| compound | symmetry | functional | result |
|---|---|---|---|
| W2HI2Br3 | Cm | r2SCAN+U+rVV10 | cell volume V 473.3 Å³; number of atoms in the cell 16 |
| CaCuGe2O6 | C2/c, No. 15 | DFT (r2SCAN) | cell volume V 477.6 Å³; number of formula units Z 4 |
| ThH2S | Pmmn, No. 59 | DFT (r2SCAN) | cell volume V 114.6 Å³; number of atoms in the cell 8; volume per atom 14.33 Å³ |
| GeSiO4 | Cc, No. 9 | DFT-PBE | cell volume V 913.4 Å³; number of formula units Z 8 |
| BeZnS2 | Pmc21 | hybrid DFT (HSE06) | cell volume V (8 atoms) 135.8 Å³ |
| Ti4TaC5 | R-3m, No. 166 | PET-OMat-S (machine-learned potential) | cell volume V (hexagonal axes) 312.9 Å³; number of atoms in the cell 30 |
| zinc-blende CdTe | F-43m | DFT-PBE | cell volume V (8 atoms) 290.7 Å³ |
| Cu2CdSnO4 | C2/m | SevenNet-0+D3(BJ) (machine-learned potential) | cell volume V 226.2 Å³; number of atoms in the cell 16 |
| w-BN | P63mc | PET-OMat-S (machine-learned potential) | cell volume V (4 atoms) 23.85 Å³; volume per atom 5.963 Å³ |
| silicon | Pm-3m, No. 221 | DFT (r2SCAN) | cell volume V 16.05 Å³; number of atoms in the cell 1; volume per atom 16.05 Å³ |
| AlB3N4 | Imm2, No. 44 | PET-OMAD-S+D3(BJ) (machine-learned potential) | cell volume V 150.8 Å³; number of formula units Z 2 |
| NiPtS2Cl2 | P-3m1, No. 164 | r2SCAN+rVV10 | cell volume V 118.7 Å³; number of formula units Z 1 |
| CaPbHf2O6 | P4/mmm, No. 123 | SevenNet-0+D3(BJ) (machine-learned potential) | cell volume V 138.6 Å³; number of atoms in the cell 10 |
| LaNi9Si4 | I4/mcm, No. 140 | DFT-PBEsol | cell volume V 683.8 Å³; number of atoms in the cell 56 |
| TlCu2Te2 | I4/mmm | DFT-PBEsol | cell volume V 235.0 Å³; number of formula units Z 2 |
| SrAu2Zn9 | I4_1/amd, No. 141 | DFT (r2SCAN) | cell volume V (48 atoms) 802.6 Å³ |